Calculated properties

crystal, symmetry, system, functional, remark, result
ScFeZn11, C2/m, -, DFT (r2SCAN), -, log moment slope with log volume 0.75; hydrostatic bulk modulus 98.6 GPa
Tl3Cu3Ta2S8, C2, "S monovacancy (V(S)), crystallographic site 4c, frac. coords. [0.17, 1.0, 0.93]", r2SCAN+rVV10 with HSE06 band edges, further charges may be stable, unpaired electrons (charge +2) 0.00; unpaired electrons (charge +1) 1; unpaired electrons (charge 0) 0.00; unpaired electrons (charge -1) 1; unpaired electrons (charge -2) 2
Y6As3TeSe2, C2/m, -, r2SCAN+rVV10, -, mean Bader charge (Y) 1.75 e; mean Bader charge (As) -1.99 e; mean Bader charge (Te) -1.45 e; mean Bader charge (Se) -1.54 e
C7H8N4S, P21, -, RS-DDH, -, computed band gap 4.88 eV
Sn9Te10, P4/mmm, -, r2SCAN+rVV10, -, volume 32.1 Å³/atom
Ta2PdGa3, P63/mmc, -, DFT (r2SCAN), -, quadrupole coupling size (Pd) 77.0 MHz; highest NQR line (Pd) 23.1 MHz; field gradient Vzz (Ga) -4.84 ×10²¹ V/m²; field gradient's asymmetry (Ga) 0.83; quadrupole coupling size (Ga) 20.0 MHz; highest NQR line (Ga) 11.1 MHz
Ti4Pd3Zn2, P-3m1, -, DFT (r2SCAN), -, states at the Fermi level 0.50 per eV per atom
Sc6AgZn5, Cmmm, -, DFT (r2SCAN), -, shear modulus 46.8 GPa; Young's modulus 118 GPa; Poisson ratio 0.26; density 5.20 g/cm³; hydrostatic bulk modulus 83.2 GPa; universal anisotropy index 1.2
ordered Sc0.25Al0.75N, Cm, Li at an interstitial site (Li(i)), "r2SCAN, against HSE06's band edges", -, "defect's donor level, below the conduction-band bottom 0.80 eV; defect's deepest level, from the nearer band edge 0.80 eV"
chalconatronite (Na2Cu(CO3)2·3H2O), -, -, r2SCAN+U+rVV10, -, magnetisation 0.060 T
WMoSi, Pmmn, -, PET-MAD-S 1.6 (machine-learned potential), without LO-TO splitting, highest zone-center phonon 426 cm-1
B20 PdAl, -, "Al 2p photoelectron line, reference: aluminium, in space group 225", DFT (r2SCAN), -, binding energy from the Fermi level 72.57 eV; binding energy shift -0.13 eV; initial state part of the shift -0.45 eV; screening part of the shift 0.31 eV